Within r2SCAN+U, Mg₂MnTeO₆ (R3) is found to have an energy above the ground-state hull of 20 meV/atom, a ρ of 4.93 g/cm^3 and a SOC-corrected formation energy of -2.194 eV/atom.
Within r2SCAN, without spin-orbit coupling, averaged at 300 K, over all directions, Ag2CuPO4 (P1) is found to have a ⟨m_h*⟩ of 3.23 mₑ.
The (010) surface of steedeite (NaMn₂H₂Si₃BO₁₁) (outermost layer O, subsurface 2 O) was studied in r2SCAN+U, where its surface relaxation Δz of the outer O atoms (relative to the slab center, outward positive) equals 0.15 Å.
Within r2SCAN+rVV10 with HSE06 band edges, cubic RbCaF₃(110)/tetragonal CuInS₂(110) is found to have a valence-band edge of RbCaF₃ above that of CuInS₂ of -4.94 eV and a conduction-band edge of RbCaF₃ above that of CuInS₂ of 2.59 eV.
CsRa₂Co₂F₉ (R3m) was studied in r2SCAN+U shifted to the HSE06 gap, where its long-wavelength index of refraction equals 1.59, its high-frequency dielectric constant equals 2.54, its n(589 nm) equals 1.61, its birefringence in the long-wavelength limit equals 0.009, its Δn at 589 nm equals 0.010 and its reciprocal dispersive power equals 81.
ScCrRu₄Ga₂ (P4/mmm) was studied in r²SCAN, where its C11 equals 354 GPa, its C12 equals 151 GPa, its C13 equals 165 GPa, its C33 equals 316 GPa, its C44 equals 101 GPa and its C66 equals 86.0 GPa.
Within r2SCAN+U, Mg₃MnFe₄Mo₄O₁₆ (Cm) is found to have a net magnetic moment μ of 0.32 μB per atom.
Within r²SCAN, Sr2TmTaO6 (P21/c) is found to have a VB1–VB2 splitting of 0.00 eV.
Cr₂Al (I4/mmm) (at 300 K) was studied in r²SCAN (remark: metallic, and in good metals electrons carry most of the heat; the lattice part leaves out scattering by electrons, so may be too high), where its κ_lat (a axis) equals 60 W/m·K, its LTC along the b-axis equals 60 W/m·K and its c-axis lattice thermal conductivity equals 46 W/m·K.
VCoSb (F4̄3m) was studied in r²SCAN, where its unscreened Drude plasma energy equals 1.87 eV, its solar absorptance at zero transmittance equals 53 %, its VLT (10 nm film) equals 22 % and its mean ε2 over 800–2500 nm (interband only, no Drude term) equals 13.
FeGa₃ (P4₂/mnm) was studied in PBEsol+DMFT at 600 K with a fixed double counting, where its magnetic-ion share of the DMFT DOS at the gap edge where that share is smaller (0 if gapless or if a wide band sets the gap) equals 0.00 %.
Within r²SCAN, CaPdAgSn (F-43m) is found to have a C11 of 99.9 GPa, a C12 of 67.3 GPa and a C44 of 23.0 GPa.
Within r²SCAN, Y₂RuZn (P4/mmm) is found to have a mean atomic volume of 21.2 Å3/atom.
Within r2SCAN+rVV10, GeClBr (C2/m) is found to have a minimum optical phonon frequency ω_min at the Γ point (imaginary modes negative) of 46.41 cm^-1.
Within r2SCAN+U, NiMoO₄·H₂O (C2/c) is found to have an electron m* (∥ b) of 2.2 mₑ, an effective mass of electrons at an angle of 9° to the normal of the (100) plane of 3.4 mₑ and an effective electron mass at 9° to the c direction of 5.7 mₑ.
Within r2SCAN+U+rVV10, CdMnI₄ (C2/m) is found to have a net magnetic moment μ of 0.00 μB per atom.
Within r²SCAN, ScZr₁₂Al₃ (P4/mmm) is found to have a mean atomic volume of 21.6 Å3/atom.
Within r²SCAN, the (10-11) surface of Ca3Pt7Al2 (R-3m) (ending in half a plane of Ca over Pt) is found to have a surface relaxation Δz of the outer Ca atoms (relative to the slab center, outward positive) of -0.21 Å.
LaPtSi₂(111) surface (Cmcm) was studied in r²SCAN, where its WF equals 3.97 eV.
Within r²SCAN, La5Ni2Sn (I4/mcm) is found to have an average atomic basin volume of lanthanum from Bader analysis of 27.2 Å3, an average atomic basin volume of nickel from Bader analysis of 25.1 Å3 and an average atomic basin volume of tin from Bader analysis of 41.5 Å3.
Within r²SCAN, Sr₃Sn₂O₇(111) surface (Cmcm) (outermost layer a half-occupied layer of Sr, subsurface O) is found to have an occupied surface-state energy referenced to the valence band top of 0.17 eV, a lowest empty surface level below the bottom of the conduction band of 0.62 eV and a half the trace of the surface stress tensor (tensile positive) of 1.2 N/m.
Within DFT-LDA, HfAu₅ (Cmmm) is found to have a computed band gap of 0.00 eV.
Within HSE, CsMgNiCl₆ (C2) is found to have a computed band gap of 1.49 eV.
orthorhombic BaCO₃(101)/cubic ZrO₂(110), fit 2 was studied in r2SCAN+rVV10 with HSE06 band edges, where its valence-band edge of BaCO₃ above that of ZrO₂ equals -1.03 eV and its conduction-band edge of BaCO₃ above that of ZrO₂ equals 0.242 eV.
Au hopping between interstitial positions in YF₃ (Pnma) (orthorhombic, q = +3) was studied in HSE, where its 3D migration barrier equals 1.65 eV.
La₆Sn₃O₂ (I4/mmm) was studied in r²SCAN, where its bulk elastic modulus equals 62 GPa.
Ag₂AuAl (I4/mmm) was studied in r²SCAN, where its Ag 4d PDOS per atom integrated over occupied states equals 9.8, its mean energy of the filled silver 4d states measured from the Fermi level equals -5.15 eV, its Au 5d PDOS per atom integrated over occupied states equals 9.7, its mean energy of the filled gold 5d states measured from the Fermi level equals -5.12 eV, its Al 3p PDOS per atom integrated over occupied states equals 2.5 and its mean energy of the filled aluminum 3p states measured from the Fermi level equals -3.94 eV.
A neutral Ba vacancy in monoclinic BaIrO3 (C2/m) (site 4i at 0.13 0 0.43, Ba-rich) was studied in r²SCAN, where its defect formation energy equals 6.49 eV.
Holes in Mg4B6O13 (I-43m) was studied in r2SCAN with spin–orbit coupling (remark: The holes are so heavy that they may hop rather than move in bands, which the calculation assumes), where its maximum power factor divided by relaxation time at room temperature equals 23 ×10¹⁰ W/(m K² s), its maximum power factor divided by relaxation time at 600 K equals 24 ×10¹⁰ W/(m K² s) and its maximum power factor divided by relaxation time at 900 K equals 24 ×10¹⁰ W/(m K² s).
Within HSE, an interstitial H atom in cinnabar (HgS) (P3₂21) is found to have a (+/-) level relative to the valence band maximum of 2.07 eV and a (+/-) level's depth below the conduction band minimum of 0.23 eV.
Within r²SCAN, RbZnBP2O8 (P-1) (at 600 K) is found to have a phonon thermal conductivity of 1.1 W/m·K, an isotopically pure lattice thermal conductivity of 1.1 W/m·K, a polycrystalline lattice thermal conductivity (100 nm grain size) of 1.0 W/m·K, a lattice thermal diffusivity of 0.41 mm²/s, an isochoric heat capacity per unit volume of 2.58 MJ/(m³ K) and a C_v-weighted anharmonic phonon linewidth as % of frequency of 7.5.
Valence-band holes in In₂AlSb₃ (I4̄m2) was studied in HSE06 with spin–orbit coupling, where its 600 K Seebeck coefficient when doped to 1e+18 carriers per cubic centimeter equals 497 μV K⁻¹, its 600 K Seebeck coefficient when doped to 1e+19 carriers per cubic centimeter equals 306 μV K⁻¹ and its 600 K Seebeck coefficient when doped to 1e+20 carriers per cubic centimeter equals 142 μV K⁻¹.